Computed values

When Pd₃CuZn₂ [P4/mmm] is calculated with r2SCAN, the D(EF) is 0.24 per eV per atom.

When Pd5IrTe12 [C2/m] is calculated with r²SCAN+rVV10, the D(EF) is 0.39 per eV per atom.

When Mn3FeIr4 [Pmmm] is calculated with r2SCAN, the D(EF) is 0.66 per eV per atom.

We ran r2SCAN on CaPd₃Ge [P4mm] and found that its D(EF) is 0.23 per eV per atom.

When ScTi₂Zn₆ [P6/mmm] is calculated with r2SCAN, the D(EF) is 0.53 per eV per atom.

When Ba₆BiSe₂Br₃ [C2/m] is calculated with r²SCAN+rVV10, the D(EF) is 0.37 per eV per atom.

We ran r2SCAN on La₃Co₂In₇ [Cmmm] and found that its D(EF) is 0.44 per eV per atom.

We ran r2SCAN on Y₄PS₂ [C2/m] and found that its D(EF) is 0.44 per eV per atom.

When BaNi₂Al₃ [Cmcm] is calculated with r2SCAN, the D(EF) is 0.45 per eV per atom.

We ran r2SCAN on La₄Rh₈P₉ [Cmcm] and found that its D(EF) is 0.40 per eV per atom.

When Sr₂Ag₆ZnIn [C2/m] is calculated with r2SCAN, the D(EF) is 0.42 per eV per atom.

We ran r2SCAN on La₂RhGe₂ [C2/m] and found that its D(EF) is 0.65 per eV per atom.

We ran r2SCAN on Y₂Sn₃ [P1̄] and found that its D(EF) is 0.47 per eV per atom.

We ran r2SCAN on TiNb₆Mo₂ [C2/m] and found that its D(EF) is 1.13 per eV per atom.

When MnRhGe [P6̄2m] is calculated with r2SCAN, the D(EF) is 0.27 per eV per atom.

We ran r2SCAN on BaScNi₄P₄ [P4/mmm] and found that its D(EF) is 0.56 per eV per atom.